{"formula": "Ca0.5Ba0.5WO4", "sg": "C2/c", "case": "random alloy", "xc": "r2SCAN", "mixing energy [meV/atom]": 25.7, "interaction parameter [eV per shared site]": 0.616, "density [g/cm³]": 6.26, "volume above Vegard's law [%]": 0.4}
{"formula": "Ir0.746Ni0.254", "sg": "Fm-3m", "case": "random alloy", "xc": "r2SCAN", "mixing energy [meV/atom]": 32.3, "interaction parameter [eV per shared site]": 0.170, "net spin moment [μB/atom]": 0.26, "density [g/cm³]": 19.55, "volume above Vegard's law [%]": 1.9}
{"formula": "Hf0.75Zr0.25O2", "sg": "Pbca", "case": "random alloy", "xc": "r2SCAN", "mixing energy [meV/atom]": 0.3, "interaction parameter [eV per shared site]": 0.005, "density [g/cm³]": 9.40, "volume above Vegard's law [%]": 0.0}
{"formula": "CuSc0.367Al0.633O2", "sg": "P63/mmc", "case": "random alloy", "xc": "r2SCAN", "mixing energy [meV/atom]": 43.1, "interaction parameter [eV per shared site]": 0.742, "density [g/cm³]": 4.92, "volume above Vegard's law [%]": 0.1}
{"formula": "ZnCr1.5V0.5O4", "sg": "Fd-3m", "case": "random alloy", "xc": "r2SCAN+U", "mixing energy [meV/atom]": 4.0, "interaction parameter [eV per shared site]": 0.074, "density [g/cm³]": 5.31, "volume above Vegard's law [%]": 0.1}
{"formula": "Zn0.286Mg0.714V2O6", "sg": "C2/m", "case": "random alloy", "xc": "r2SCAN", "mixing energy [meV/atom]": 0.3, "interaction parameter [eV per shared site]": 0.015, "density [g/cm³]": 3.85, "volume above Vegard's law [%]": -0.1}
{"formula": "YV0.125Al0.875O3", "sg": "Pnma", "case": "random alloy", "xc": "r2SCAN+U", "mixing energy [meV/atom]": 5.7, "interaction parameter [eV per shared site]": 0.262, "net spin moment [μB/atom]": 0.05, "density [g/cm³]": 5.37, "volume above Vegard's law [%]": 0.2}
{"formula": "Ge0.25Ir0.75O2", "sg": "P42/mnm", "case": "random alloy", "xc": "r2SCAN", "mixing energy [meV/atom]": 28.3, "interaction parameter [eV per shared site]": 0.453, "density [g/cm³]": 10.41}